{"compound": "Ba2HfO6Pt", "space_group": "Fm-3m", "method": "r2SCAN+rVV10", "magnetic moment per formula unit [μB]": 0.00}
{"compound": "Co4In2NbTa", "space_group": "R-3m", "method": "r²SCAN", "magnetic moment per formula unit [μB]": 4.0}
{"compound": "AuEuHg2", "space_group": "Cmcm", "method": "r²SCAN", "remark": "the magnetic order is undecided", "magnetic moment per formula unit [μB]": 0.00}
{"compound": "AlCOY", "space_group": "P6_3mc", "method": "r2SCAN+D4", "magnetic moment per formula unit [μB]": 0.00}
{"compound": "As4CdGa2Ge", "space_group": "I-42m", "method": "r²SCAN", "magnetic moment per formula unit [μB]": 0.00}
{"compound": "FNiO3Sr2", "space_group": "P4/nmm", "method": "r2SCAN+rVV10", "remark": "another spin order may be lower", "magnetic moment per formula unit [μB]": 1.00}
{"compound": "K4Ca4Mo2S9", "space_group": "P-1", "method": "r²SCAN", "magnetic moment per formula unit [μB]": 0.00}
{"compound": "Fr2RbYbF6", "space_group": "Fm-3m", "method": "r²SCAN", "magnetic moment per formula unit [μB]": 1.0}
{"compound": "HfSiSe", "space_group": "P4/nmm", "method": "r²SCAN", "magnetic moment per formula unit [μB]": 0.00}
{"compound": "Mg6SeS5", "space_group": "C2/m", "method": "r²SCAN", "magnetic moment per formula unit [μB]": 0.00}
{"compound": "MoCu3Si8P12", "space_group": "P1", "method": "r²SCAN", "magnetic moment per formula unit [μB]": 0.00}
{"compound": "monoclinic MnSO3·3H2O", "method": "r2SCAN+U+rVV10", "magnetic moment per formula unit [μB]": 0.00}
{"compound": "AgFePd2", "space_group": "P4/mmm", "method": "v2-sregTM", "remark": "other calculations of this phase find no net moment", "magnetic moment per formula unit [μB]": 3.59}
{"compound": "Bi4Ca3", "space_group": "Cmcm", "method": "r²SCAN", "magnetic moment per formula unit [μB]": 0.00}
{"compound": "boron oxide-I", "method": "r²SCAN", "magnetic moment per formula unit [μB]": 0.00}
{"compound": "C4H12Cl4FeN", "space_group": "Pma2", "method": "r2SCAN+rVV10", "magnetic moment per formula unit [μB]": 0.00}
{"compound": "Ca2FeGe2", "space_group": "C2/m", "method": "r²SCAN", "magnetic moment per formula unit [μB]": 0.00}
{"compound": "AgAsCsRh", "space_group": "P4/nmm", "method": "GGA-PBE", "magnetic moment per formula unit [μB]": 0.00}
{"compound": "Er2NiSn6", "space_group": "Cmmm", "method": "r²SCAN", "remark": "4f moments left out", "magnetic moment per formula unit [μB]": 0.00}
{"compound": "chromium vanadate (CrVO4)", "space_group": "Pnc2", "method": "r2SCAN+U", "magnetic moment per formula unit [μB]": 3.0}
{"compound": "Ru3Co", "space_group": "Pmm2", "method": "LAK", "remark": "another spin order may be lower", "magnetic moment per formula unit [μB]": 1.43}
{"compound": "Hf5N8Th", "space_group": "P4_332", "method": "r²SCAN", "magnetic moment per formula unit [μB]": 0.00}
{"compound": "Ca3N2NiO", "space_group": "P4/mmm", "method": "DFT-LDA", "remark": "not the ground state", "magnetic moment per formula unit [μB]": 1.49}
{"compound": "O6ReSr3", "space_group": "I4/m", "method": "r²SCAN", "remark": "another spin order may be lower", "magnetic moment per formula unit [μB]": 1.0}